Simulation summary

Calculations on EuH$_{8}$Pu$_{2}$ (Immm, no. 71) with r²SCAN yield a volume of the unit cell of 231.7 Å³ and a number of atoms in the cell of 22.
With LAK, we obtain for Al2PSb (R3m) a conventional cell volume (hexagonal axes) of 305.4 Å³ and a number of atoms in the cell of 12.
Calculations on BaGa2Si2O8 (C2/c) with r²SCAN yield a cell volume of 1536 Å³ and a number of formula units Z of 8.
Calculations on Al$_{7}$Ba$_{2}$Zn (P$\bar{4}$m2, no. 115) with HSE06 yield a unit-cell volume (10 atoms) of 232.9 Å³.
With PBEsol, we obtain for AgAuCu$_{2}$ (P3m1, no. 156) a unit cell volume of 57.51 Å³, a number of formula units Z of 1 and a volume per atom of 14.38 Å³.
Calculations on SiH$_{3}$F (fluorosilane) (P2$_{1}$/c, no. 14) with PET-OMat-S+D3(BJ) (machine-learned potential) yield a unit cell volume (Z = 4) of 267.4 Å³ and a volume per atom of 13.37 Å³.
With r2SCAN+rVV10, we obtain for AgAl$_{3}$Ca$_{3}$Ge$_{2}$ (P$\bar{6}$2m, no. 189) a cell volume of 207.6 Å³ and a number of formula units Z of 1.
With r²SCAN, we obtain for S$_{5}$Ta$_{9}$ (Aem2, no. 39) a cell volume V (112 atoms) of 2015 Å³.